When the (3-11) facet of TlDy$_{15}$O$_{23}$(O$_2$) in P1 is calculated with DFT-r2SCAN (remark: may be polar), the γ$_{surf}$ is 1.14 J/m^2.